When orthorhombic CuAlTeSe [I212121] is calculated with r²SCAN+rVV10, the unit cell volume (16 atoms) is 384.8 Å³.
When B2 PdCu [Pm-3m] is calculated with DFT (LDA), the unit cell volume is 25.14 Å³ and the number of formula units Z is 1.
When barringerite (diiron phosphide) is calculated with DFT (r2SCAN), the cell volume (9 atoms) is 98.37 Å³.
When tetragonal BaLa2ZnO5 [I4/mcm] is calculated with DFT (PBEsol), the unit cell volume is 538.2 Å³ and the number of atoms in the cell is 36.
When trigonal SiGe [P-3m1] is calculated with DFT (PBE), the cell volume V (4 atoms) is 88.23 Å³.
We ran r²SCAN+rVV10 on triclinic Cs2MgHgI6 [P1] and found that its unit-cell volume is 459.0 Å³ and its number of formula units Z is 1.
When monoclinic CdHg2In3Sb3S3 [Cm] is calculated with DFT (r2SCAN), the cell volume V is 740.3 Å³, the number of atoms in the cell is 24 and the volume per atom is 30.84 Å³.
When trigonal Sn6Ge5C [P3m1] is calculated with DFT (r2SCAN), the unit cell volume (Z = 1) is 318.4 Å³ and the volume per atom is 26.54 Å³.
When HfRuFeGe [F-43m] is calculated with r²SCAN+rVV10, the unit cell volume is 224.2 Å³ and the number of atoms in the cell is 16.
When tetragonal Pt3Si [P4/mbm] is calculated with DFT (r2SCAN), the unit cell volume (8 atoms) is 117.7 Å³.
We ran r²SCAN+rVV10 on orthorhombic LaAsSe [Pnma] and found that its unit cell volume (Z = 4) is 305.5 Å³ and its volume per atom is 25.46 Å³.
We ran MACE-MPA-0 (machine-learned potential) on tetragonal Hg5S2SeTe2 [I4mm] and found that its unit-cell volume is 513.7 Å³ and its number of atoms in the cell is 20.
When orthorhombic Sr3CaAs2H2 [Fmmm] is calculated with MACE-MPA-0 (machine-learned potential), the conventional cell volume is 806.4 Å³ and the number of formula units Z is 4.
We ran PET-OMat-S (machine-learned potential) on tetragonal MgAg2SnS4 [P-42m] and found that its volume of the conventional unit cell is 195.2 Å³, its number of atoms in the cell is 8 and its volume per atom is 24.40 Å³.
When α-SrGe(PO4)2 is calculated with DFT (r2SCAN), the cell volume V is 589.0 Å³ and the number of atoms in the cell is 48.
When Sc3ZrSi3Bi [Cmcm] is calculated with r²SCAN+rVV10, the volume of the unit cell (Z = 4) is 635.8 Å³.
We ran DFT (r2SCAN) on orthorhombic lithium hafnate [Cmmm] and found that its unit cell volume is 126.7 Å³ and its number of formula units Z is 2.
When orthorhombic NaBa2O [Cmme] is calculated with DFT (PBE), the volume of the conventional unit cell (16 atoms) is 712.8 Å³.
We ran HSEsol on monoclinic Nb2Pt2Ag3Pd5 [Cm] and found that its cell volume V is 367.7 Å³ and its number of formula units Z is 2.
When monoclinic VAu5 [P2/m] is calculated with DFT (PBEsol), the volume of the conventional unit cell (6 atoms) is 99.75 Å³.
We ran r²SCAN+rVV10 on monoclinic Sn(NH3)Br2 [Cm] and found that its unit-cell volume is 262.8 Å³, its number of formula units Z is 2 and its volume per atom is 18.77 Å³.
When rhombohedral CaNiCu2 [R3m] is calculated with hybrid DFT (HSE06), the unit cell volume (hexagonal axes, 12 atoms) is 214.4 Å³.
We ran DFT (PBEsol) on cubic AgInSn [F-43m] and found that its volume of the conventional unit cell (12 atoms) is 289.5 Å³ and its volume per atom is 24.12 Å³.
When orthorhombic Hf4CoCu3 [Pmm2] is calculated with DFT (r2SCAN), the unit cell volume (8 atoms) is 133.1 Å³.